Computed values

Task: estimate the r2SCAN+U result for MnV5O12 (space group C2).
Answer: frequency of the softest optical mode at the Brillouin-zone center 81 cm-1

Task: estimate the r2SCAN+U result for MnO6Ti2Zn (space group R3, #146).
Answer: frequency of the softest optical mode at the Brillouin-zone center 135 cm-1

Q: What does r2SCAN+U give for CaCo2O4 (space group I41/a)?
A: The frequency of the softest optical mode at the Brillouin-zone center is 140 cm-1.